- cubic Zr3GaC (Pm-3m): TPSS cell volume (Z = 1) 90.73 Å³
- monoclinic Zn2HgO3 (C2/m): r2SCAN cell volume (24 atoms) 279.3 Å³
- orthorhombic ZrTi3N4Cl4 (Cmm2): PBE+D3(BJ) cell volume 414.6 Å³, number of formula units Z 2
- tetragonal Cu2CdSiSe4 (I-42m): r2SCAN cell volume 358.7 Å³, number of formula units Z 2, volume per atom 22.42 Å³
- cubic MnTaMoIr (P-43m): PET-OMat-S (machine-learned potential) cell volume (16 atoms) 246.3 Å³
- trigonal TaCrC (P3m1): PET-OMat-S (machine-learned potential) cell volume 35.80 Å³, number of formula units Z 1, volume per atom 11.93 Å³
- HfPtGe2 (Pmn21): PET-MAD-S 1.6 (machine-learned potential) cell volume 144.1 Å³, number of atoms in the cell 8
- rhombohedral Cd3BeS2Te2 (R3m): r2SCAN cell volume (hexagonal axes, 24 atoms) 646.4 Å³